DFT results

compound  symmetry  system  functional  result
trigonal Hf5 K4 O12  P-3m1  absolute temperature 300 K  r2SCAN  phonon frequency at which cumulative κ_lat reaches 50% of the total 61 cm⁻¹; phonon frequency at which cumulative κ_lat reaches 90% of the total 223 cm⁻¹
triclinic PdC10N2H8I2Cl2  P-1  -  r²SCAN+rVV10  Vzz(N) -4.23 ×10²¹ V/m²; quadrupole asymmetry parameter for nitrogen 0.06; absolute value of the nuclear quadrupole coupling constant of nitrogen 2.09 MHz; highest N NQR frequency 1.60 MHz; Vzz(I) 116 ×10²¹ V/m²; quadrupole asymmetry parameter for iodine 0.08
β-aluminum trifluoride  -  Ti dopant on an Al site (Ti(Al)), crystallographic site 8d, x/a = 0.25, y/b = 0.25, z/c = 0  r²SCAN with HSE06 band edges  zero-phonon energy for hole capture at a centre of charge 0 5.22 eV; Franck–Condon shift for hole capture at charge 0 1.66 eV; average phonon energy ⟨ħω⟩ for hole trapping at a defect of charge 0 82 meV; lower bound to the Huang-Rhys S factor for hole capture at a centre in charge state 0 20.3; peak emission energy Eem for hole capture at charge 0 (if radiative) 3.56 eV
Sr2MoO4  Pbca  -  r²SCAN+U  bulk/shear modulus ratio 2.43; P-wave velocity VP 6.09 km/s; transverse sound velocity 3.14 km/s; average speed of sound 3.51 km/s; Debye temp. 429 K; glass limit of κ_lat 1.2 W/m-K
BaPtZn2Ga  Imm2  -  r2SCAN  spectral width of the hyperbolic regime 0.00 eV; average imaginary part of the interband relative permittivity (800–2500 nm) 42
BaAu6Zn12  R-3m  -  r2SCAN  ε2 at 0.5 eV excluding the intraband (Drude) term 105; ε2 at 0.75 eV excluding the intraband (Drude) term 57; ε2 at 1 eV excluding the intraband (Drude) term 37; ε2 at 1.25 eV excluding the intraband (Drude) term 32; ε2 at 1.5 eV excluding the intraband (Drude) term 31; ε2 at 2 eV excluding the intraband (Drude) term 23
monoclinic Sc3 Se6 Y2  C2/m  -  r2SCAN  wavelength of the dip in reflectivity 600 nm; reflectance at the local minimum of the reflection spectrum 8 %
monoclinic Mg3 Mn1 S4  P2/c  -  r2SCAN  C44 52.9 GPa; C55 53.1 GPa; C66 54.7 GPa; C15 2.0 GPa; C25 -2.4 GPa; C35 0.1 GPa